Simulation summary

[r2SCAN] WMo2 in P-1, at 10 GPa: lattice constant a = 2.709 Å, lattice constant b = 5.189 Å, lattice constant c = 6.811 Å, density = 13.60 g/cm³, mean distance to the nearest neighbour = 2.705 Å, shortest distance from Mo to its first shell of neighbours = 2.704 Å
[r2SCAN+DMFT at 600 K with a fixed double counting] orthorhombic dimolybdenum carbide: magnetic ions' share of the states at the poorer edge of the gap by DMFT, taken as 0 if there is no gap or a wide band sets it = 0.00 %
[r2SCAN+rVV10] Fm-3m ScB12(111) on I4/mmm TaNi2(110): shortest distance across = 2.03 Å
[r2SCAN] Ba3Ga(BO3)3 in R-3, at 600 K: median free path (heat carriers) = 23 nm, median speed (heat carriers) = 2.9 km/s, median lifetime (heat carriers) = 6.2 ps